When CaY2GaN (P4/mmm) is calculated with r²SCAN, the formation energy is -1.0 eV atom⁻¹.

We ran r²SCAN on monoclinic CaYAgSe3 (P2_1/m) and found that its formation energy is -1.7 eV atom⁻¹.